{"formula": "LaNiGaAl", "sg": "R3m", "xc": "r2SCAN", "bulk elastic modulus [GPa]": 84}
{"formula": "Ba3O2At2", "sg": "C2/m", "xc": "r2SCAN+rVV10", "energy spacing of the two uppermost valence bands [eV]": 0.43}